According to GGA-PBEsol, HfN4NbTi2 in No. 25 (same cell size and shape as HfZr2NbN4) has an average DOS within approximately ±0.2 eV of the Fermi level of 0.482 states/eV per atom.
According to r2SCAN+U+rVV10, MnAu2Br6 in C2/c has a ΔH_f of -0.4 eV atom⁻¹.
According to r²SCAN, Sr3P6O6N8 in P-3 (at 600 K) has an a-axis phonon thermal conductivity κ_ph of 2.4 W/(m·K), a lattice thermal conductivity along [010] of 2.4 W/(m·K) and a lattice thermal conductivity along the c axis of 1.3 W/(m·K).
According to r²SCAN, La2O4Zn in No. 62 has a r2SCAN band gap without spin-orbit coupling of 3.29 eV.